crystal & space group & functional & remark & total moment μ_tot [μB per formula unit] \\
\hline
orthorhombic Ni3Cu & No. 44 & r2SCAN meta-GGA & - & 1.82 \\
L21 Ru2TaGa & - & r2SCAN meta-GGA & - & 0.00 \\
γ-FeO(OH) & No. 36 & r2SCAN meta-GGA & - & 0.00 \\
CsTiCl3 & P63/mmc & r2SCAN+U+rVV10 & the magnetic order is undecided & 0.00 \\
hexagonal Lu2ScGa3O9 & No. 185 & r2SCAN meta-GGA & - & 0.00 \\
AgCuCoSn & F-43m & DFT (PBE) & another spin order may be lower & 0.70 \\
trigonal Hg2TaF6 & No. 162 & r2SCAN+rVV10 & - & 0.00 \\
monoclinic Gd4Ni2Zn3 & No. 10 & r2SCAN meta-GGA & - & 0.00 \\
tetragonal NaMg4V3O12 & No. 122 & r2SCAN meta-GGA & - & 0.00 \\
tetragonal RaB2C2 & No. 127 & r2SCAN meta-GGA & - & 0.00 \\
inverse Heusler Fe2CoGa & - & r2SCAN meta-GGA & - & 6.42 \\
orthorhombic TiAlO3 & No. 62 & DFT (PBEsol) & other calculations of this phase find no net moment & 1.0 \\